Calculated properties

formula, space group, method, remark, result
Tl₂Sr(SeO₃)₂, "C2/m, #12", r2SCAN+rVV10, -, effective mass of holes at 3° to the ab-plane normal 0.77 m₀; mh* along b 2.0 m₀; valence-band hole effective mass at an angle of 3° to a 4.6 m₀
AgCs₂AlF₆, "Fm3̄m, #225", LDA, doubtful: it includes the strain energy of another functional's geometry, formation energy -3.0 eV atom⁻¹